DFT results

## AuAgCu in C2/m, #12
r2SCAN results
C11: 196 GPa
C12: 110 GPa
C13: 114 GPa
C22: 186 GPa
C23: 111 GPa
C33: 163 GPa

## C₄H₁₄CoN₂O₆P₂ in C2/c, #15
r2SCAN+rVV10 results
C44: 10.6 GPa
C55: 6.7 GPa
C66: 9.2 GPa
C15: -0.3 GPa
C25: -5.5 GPa
C35: 4.3 GPa

## SmRhIn2 in Cmcm
r2SCAN results
C44: 46.4 GPa
C55: 68.3 GPa
C66: 16.6 GPa

## Cu₂Zn₃(SO₄)₂(OH)₆·4H₂O in P1̄, #2
r2SCAN results
C11: 91.4 GPa
C12: 35.7 GPa
C13: 18.4 GPa
C22: 85.0 GPa
C23: 29.7 GPa
C33: 61.5 GPa

## Ti₂MnMgO₆ in R3, #146
r2SCAN+U results
C15: -6.5 GPa

## Na₂MnN₄H₈ in P2₁/c, #14
r2SCAN results
C11: 30.8 GPa
C12: 10.6 GPa
C13: 10.5 GPa
C22: 36.1 GPa
C23: 14.5 GPa
C33: 48.2 GPa

## Zr₆C₂O₃N in C2/m, #12
r2SCAN results
C44: 132 GPa
C55: 130 GPa
C66: 117 GPa
C15: -31.4 GPa
C25: 30.4 GPa
C35: 1.5 GPa

## Na2NHSO3 in Pccn
r2SCAN results
C44: 13.5 GPa
C55: 18.4 GPa
C66: 15.5 GPa

## AlBa₃S₄Br in Pnma, #62
r2SCAN+rVV10 results
C11: 73.0 GPa
C12: 27.2 GPa
C13: 28.9 GPa
C22: 92.7 GPa
C23: 36.1 GPa
C33: 62.9 GPa

## SnRhFeHf in F4̄3m, #216
r2SCAN results
C11: 239 GPa
C12: 131 GPa
C44: 92.2 GPa

## SrYMnS4 in P-1
r2SCAN results
C44: 32.9 GPa
C55: 27.2 GPa
C66: 18.8 GPa
C14: -5.1 GPa
C15: 4.7 GPa
C16: -0.6 GPa

## Y3Ni2Zn4 in C2/m
r2SCAN results
C44: 22.9 GPa
C55: 21.4 GPa
C66: 28.0 GPa
C15: -8.7 GPa
C25: -13.0 GPa
C35: -15.9 GPa

## Lu2Sn2O7 in Fd-3m
r2SCAN results
C11: 354 GPa
C12: 112 GPa
C44: 95.4 GPa

## IrSr₂Si₂ in C2/m, #12
r2SCAN results
C11: 60.9 GPa
C12: 39.3 GPa
C13: 28.7 GPa
C22: 132 GPa
C23: 30.6 GPa
C33: 140 GPa

## AuNiGe₂ in P3̄m1, #164
r2SCAN results
C11: 170 GPa
C12: 103 GPa
C13: 98.1 GPa
C33: 218 GPa
C44: 43.2 GPa
C14: 9.2 GPa

## Cu₆Mg₆Ca in Immm, #71
r2SCAN results
C11: 130 GPa
C12: 31.4 GPa
C13: 50.6 GPa
C22: 149 GPa
C23: 22.6 GPa
C33: 135 GPa